Simulation summary

YFe2Ga (space group Pmma, orthorhombic) / r2SCAN / E above hull 87 meV per atom / cohesive energy E_c 4.37 eV atom⁻¹ / N(E_F) 0.53 per eV per atom / bare linear specific-heat coefficient γ_b 5.00 mJ/(mol K²) / ρ 6.55 g/cm³
PtUSe4 (space group P2/m, monoclinic) / r²SCAN+rVV10 / E above hull 110 meV per atom / cohesive energy E_c 4.69 eV atom⁻¹ / N(E_F) 0.41 per eV per atom / bare linear specific-heat coefficient γ_b 5.82 mJ/(mol K²) / ρ 8.45 g/cm³ / heat of formation with spin-orbit effects included -0.872 eV atom⁻¹
CsPdSe (space group C2/m, monoclinic) / r²SCAN+rVV10 / E above hull 56 meV per atom / cohesive energy E_c 3.48 eV atom⁻¹ / N(E_F) 0.24 per eV per atom / bare linear specific-heat coefficient γ_b 1.71 mJ/(mol K²) / ρ 5.65 g/cm³
Sc12HfIn3 (space group P4/mmm, tetragonal) / r2SCAN / E above hull 44 meV per atom / cohesive energy E_c 4.11 eV atom⁻¹ / N(E_F) 0.71 per eV per atom / bare linear specific-heat coefficient γ_b 26.7 mJ/(mol K²) / ρ 4.71 g/cm³ / heat of formation with spin-orbit effects included -0.246 eV atom⁻¹
Ba2CaSbO6 (space group R-3, rhombohedral) / r2SCAN / E above hull 31 meV per atom / cohesive energy E_c 5.12 eV atom⁻¹ / N(E_F) 0.54 per eV per atom / bare linear specific-heat coefficient γ_b 12.8 mJ/(mol K²) / ρ 5.78 g/cm³ / heat of formation with spin-orbit effects included -2.541 eV atom⁻¹
Y4InS2 (space group Cmcm, orthorhombic) / r²SCAN+rVV10 / E above hull 6 meV per atom / cohesive energy E_c 5.30 eV atom⁻¹ / N(E_F) 0.61 per eV per atom / bare linear specific-heat coefficient γ_b 10.01 mJ/(mol K²) / ρ 5.10 g/cm³
La2RhIr3Sb4 (space group P-4m2) / r2SCAN / E above hull 6 meV per atom / cohesive energy E_c 5.30 eV atom⁻¹ / N(E_F) 0.56 per eV per atom / bare linear specific-heat coefficient γ_b 13.2 mJ/(mol K²) / ρ 10.94 g/cm³ / heat of formation with spin-orbit effects included -0.803 eV atom⁻¹
Ba2Ag3Au (space group Fmmm, orthorhombic) / r2SCAN / E above hull 0.0 meV per atom / cohesive energy E_c 3.12 eV atom⁻¹ / N(E_F) 0.34 per eV per atom / bare linear specific-heat coefficient γ_b 4.80 mJ/(mol K²) / ρ 7.50 g/cm³ / heat of formation with spin-orbit effects included -0.431 eV atom⁻¹
Ni5PtTe12 (space group C2/m) / r²SCAN+rVV10 / E above hull 12 meV per atom / cohesive energy E_c 3.64 eV atom⁻¹ / N(E_F) 0.46 per eV per atom / bare linear specific-heat coefficient γ_b 19.4 mJ/(mol K²) / ρ 7.84 g/cm³ / heat of formation with spin-orbit effects included -0.261 eV atom⁻¹
Rb3Cu2F6 (space group I4/mmm, tetragonal) / r²SCAN+U / E above hull 94 meV per atom / N(E_F) 0.17 per eV per atom / bare linear specific-heat coefficient γ_b 4.5 mJ/(mol K²) / ρ 4.47 g/cm³
NbV2P (space group Cmcm, orthorhombic) / r2SCAN / E above hull 0.0 meV per atom / cohesive energy E_c 5.58 eV atom⁻¹ / N(E_F) 0.50 per eV per atom / bare linear specific-heat coefficient γ_b 4.72 mJ/(mol K²) / ρ 6.70 g/cm³
AuTeSe (space group P3m1, trigonal) / r²SCAN+rVV10 / E above hull 72 meV per atom / cohesive energy E_c 3.03 eV atom⁻¹ / N(E_F) 0.42 per eV per atom / bare linear specific-heat coefficient γ_b 2.97 mJ/(mol K²) / ρ 9.66 g/cm³ / heat of formation with spin-orbit effects included -0.030 eV atom⁻¹
AgAu2Sn2 (space group Immm, orthorhombic) / r2SCAN / E above hull 78 meV per atom / cohesive energy E_c 3.28 eV atom⁻¹ / N(E_F) 0.38 per eV per atom / bare linear specific-heat coefficient γ_b 4.40 mJ/(mol K²) / ρ 10.88 g/cm³ / heat of formation with spin-orbit effects included -0.029 eV atom⁻¹
Mg6PtAg5 (space group Cmmm, orthorhombic) / r2SCAN / E above hull 3 meV per atom / cohesive energy E_c 2.86 eV atom⁻¹ / N(E_F) 0.30 per eV per atom / bare linear specific-heat coefficient γ_b 8.4 mJ/(mol K²) / ρ 6.94 g/cm³ / heat of formation with spin-orbit effects included -0.326 eV atom⁻¹
RbAg2ReCl8 (space group P-1, triclinic) / r²SCAN+rVV10 / E above hull 53 meV per atom / cohesive energy E_c 3.18 eV atom⁻¹ / N(E_F) 0.23 per eV per atom / bare linear specific-heat coefficient γ_b 6.6 mJ/(mol K²) / ρ 4.24 g/cm³ / heat of formation with spin-orbit effects included -1.035 eV atom⁻¹
Mg14VGa (space group Amm2, orthorhombic) / r2SCAN / E above hull 67 meV per atom / cohesive energy E_c 1.94 eV atom⁻¹ / N(E_F) 0.35 per eV per atom / bare linear specific-heat coefficient γ_b 13.0 mJ/(mol K²) / ρ 2.24 g/cm³
Ca2Ni4As3P (space group P-4m2, tetragonal) / r2SCAN / E above hull 38 meV per atom / cohesive energy E_c 4.23 eV atom⁻¹ / N(E_F) 0.60 per eV per atom / bare linear specific-heat coefficient γ_b 14.0 mJ/(mol K²) / ρ 6.02 g/cm³
CaLa2Ni4Ga2 (space group C2/m, monoclinic) / r2SCAN / E above hull 10 meV per atom / cohesive energy E_c 4.25 eV atom⁻¹ / N(E_F) 0.61 per eV per atom / bare linear specific-heat coefficient γ_b 13.05 mJ/(mol K²) / ρ 6.63 g/cm³
K3LiV2Cl9 (space group C2/m, monoclinic) / r²SCAN+U / E above hull 33 meV per atom / N(E_F) 0.26 per eV per atom / bare linear specific-heat coefficient γ_b 9.0 mJ/(mol K²) / ρ 2.52 g/cm³
Fe8RhS8 (space group Fmmm, orthorhombic) / r2SCAN / E above hull 24 meV per atom / cohesive energy E_c 4.41 eV atom⁻¹ / N(E_F) 0.27 per eV per atom / bare linear specific-heat coefficient γ_b 10.9 mJ/(mol K²) / ρ 4.77 g/cm³
Mg16AgAl12 (space group R3m) / r2SCAN / E above hull 18 meV per atom / cohesive energy E_c 2.54 eV atom⁻¹ / N(E_F) 0.30 per eV per atom / bare linear specific-heat coefficient γ_b 20.9 mJ/(mol K²) / ρ 2.40 g/cm³
Sc2Ru4GaAl (space group P4/mmm, tetragonal) / r2SCAN / E above hull 49 meV per atom / cohesive energy E_c 5.49 eV atom⁻¹ / N(E_F) 1.07 per eV per atom / bare linear specific-heat coefficient γ_b 20.08 mJ/(mol K²) / ρ 8.31 g/cm³
La2IrGa2 (space group C2/m, monoclinic) / r2SCAN / E above hull 48 meV per atom / cohesive energy E_c 4.91 eV atom⁻¹ / N(E_F) 0.80 per eV per atom / bare linear specific-heat coefficient γ_b 9.40 mJ/(mol K²) / ρ 8.41 g/cm³ / heat of formation with spin-orbit effects included -0.775 eV atom⁻¹
Sr2NiRh3Ga4 (space group P-4m2) / r2SCAN / E above hull 56 meV per atom / cohesive energy E_c 4.22 eV atom⁻¹ / N(E_F) 0.40 per eV per atom / bare linear specific-heat coefficient γ_b 9.5 mJ/(mol K²) / ρ 7.32 g/cm³
Mg3Ag2Ga9 (space group Immm) / r2SCAN / E above hull 46 meV per atom / cohesive energy E_c 2.66 eV atom⁻¹ / N(E_F) 0.29 per eV per atom / bare linear specific-heat coefficient γ_b 9.5 mJ/(mol K²) / ρ 6.02 g/cm³
MnNi3 (space group P63/mmc, hexagonal) / r2SCAN / E above hull 32 meV per atom / cohesive energy E_c 4.47 eV atom⁻¹ / N(E_F) 0.65 per eV per atom / bare linear specific-heat coefficient γ_b 6.08 mJ/(mol K²) / ρ 8.54 g/cm³
La4ZnTe3 (space group Cmmm, orthorhombic) / r²SCAN+rVV10 / E above hull 28 meV per atom / cohesive energy E_c 4.70 eV atom⁻¹ / N(E_F) 0.49 per eV per atom / bare linear specific-heat coefficient γ_b 9.28 mJ/(mol K²) / ρ 6.31 g/cm³ / heat of formation with spin-orbit effects included -1.430 eV atom⁻¹
Ti3Nb3Sb2 (space group Pmm2, orthorhombic) / r2SCAN / E above hull 23 meV per atom / cohesive energy E_c 5.19 eV atom⁻¹ / N(E_F) 1.16 per eV per atom / bare linear specific-heat coefficient γ_b 21.84 mJ/(mol K²) / ρ 7.66 g/cm³ / heat of formation with spin-orbit effects included -0.379 eV atom⁻¹
MoCrMnGa (space group F-43m, cubic) / r2SCAN / E above hull 176 meV per atom / cohesive energy E_c 3.77 eV atom⁻¹ / N(E_F) 0.87 per eV per atom / bare linear specific-heat coefficient γ_b 8.24 mJ/(mol K²) / ρ 7.84 g/cm³
Eu2AgTe4 (space group P-4m2, tetragonal) / r²SCAN+rVV10 / E above hull 0.0 meV per atom / cohesive energy E_c 3.74 eV atom⁻¹ / N(E_F) 0.79 per eV per atom / bare linear specific-heat coefficient γ_b 13.02 mJ/(mol K²) / ρ 7.37 g/cm³ / heat of formation with spin-orbit effects included -1.172 eV atom⁻¹
Zn15In (space group P-6m2, hexagonal) / r2SCAN / E above hull 45 meV per atom / cohesive energy E_c 1.49 eV atom⁻¹ / N(E_F) 0.18 per eV per atom / bare linear specific-heat coefficient γ_b 6.7 mJ/(mol K²) / ρ 7.32 g/cm³
Sr2AgGe2 (space group C2/m, monoclinic) / r2SCAN / E above hull 12 meV per atom / cohesive energy E_c 3.43 eV atom⁻¹ / N(E_F) 0.41 per eV per atom / bare linear specific-heat coefficient γ_b 4.80 mJ/(mol K²) / ρ 5.32 g/cm³